{"compound": "Cs4TiS4", "space_group": "P42/nmc, #137", "method": "r2SCAN+rVV10", "unit-cell volume [Å³]": 656.1, "number of formula units Z": 2, "volume per atom [Å³]": 36.45}